Simulation summary

formula; symmetry; functional; result
CsCo2Al9; P6/mmm; r2SCAN meta-GGA; "conventional cell volume 217.7 Å³; number of atoms in the cell 12; volume per atom 18.14 Å³"
MoCoIrGe; F-43m; DFT (PBEsol); conventional cell volume (Z = 4) 210.7 Å³
Ca2Mg2SiGe; Imma; SevenNet-0 (machine-learned potential); conventional cell volume (24 atoms) 566.5 Å³
chalcopyrite BeSiAs2; -; GAM; "conventional cell volume 313.2 Å³; number of atoms in the cell 16; volume per atom 19.58 Å³"
Zr4GeC2As; P-6m2; HSE03; "conventional cell volume 130.8 Å³; number of formula units Z 1"
GaAlNAs; P3m1; SevenNet-l3i5 (machine-learned potential); conventional cell volume (12 atoms) 202.8 Å³
KBiIn2Cl6; R3; r2SCAN+rVV10; "conventional cell volume (hexagonal axes) 934.2 Å³; number of formula units Z 3"
BaSr2As2; P-3m1; DFT-LDA; conventional cell volume (Z = 1) 167.6 Å³